DFT results

| crystal | space group | system | method | remark | result |
|---|---|---|---|---|---|
| K2NiF4-type Ca2SiO4 | I4/mmm, No. 139 | V_O center, multiplicity 4, Wyckoff letter c, fractional position 0, 0.5, 0 | r2SCAN with HSE06 band edges | further charges may be stable | emission width at 300 K (hole capture at charge +1) 0.79 eV |
| β-GeS2 | P21/c | Co on Ge's site, site 4e at 0.33 0.15 0.72 | r2SCAN+rVV10 with HSE06 band edges | - | emission width at 300 K (electron capture at charge 0) 0.42 eV |
| Y2ScInS6 | R3 | Mn on Sc's site | r2SCAN with HSE06 band edges | - | emission width at 300 K (electron capture at charge 0) 0.41 eV |
| Cu2MgSnTe4 | I-42m, No. 121 | Sn_Mg center | r2SCAN+rVV10 with HSE06 band edges | further charges may be stable | emission width at 300 K (hole capture at charge 0) 0.24 eV |
| BaSbO2F | Cmcm, No. 63 | V_F center | r2SCAN with HSE06 band edges | further charges may be stable | emission width at 300 K (hole capture at charge 0) 0.48 eV |
| ordered Sr0.75Ca0.25O | Cmmm, No. 65 | O_i center | r2SCAN with HSE06 band edges | - | emission width at 300 K (hole capture at charge -2) 0.64 eV |
| Ba2AsSe3Br | Pnma, No. 62 | K_Ba center, multiplicity 4, Wyckoff letter c, fractional position 0.13, 0.25, 0.14 | r2SCAN+rVV10 with HSE06 band edges | further charges may be stable | emission width at 300 K (electron capture at charge 0) 0.36 eV |
| Mg2SnGeN4 | Pmn21, No. 31 | V_Sn center | r2SCAN with HSE06 band edges | further charges may be stable | emission width at 300 K (hole capture at charge +1) 0.56 eV |